DFT results

| Crystal | Symmetry | Method | Average Bader volume of Sn [Å^3] | Average Bader volume of W [Å^3] | Average Bader volume of F [Å^3] |
|---|---|---|---|---|---|
| WSnF6 | C2/c | r2SCAN+U | 22.3 | 11.3 | 15.3 |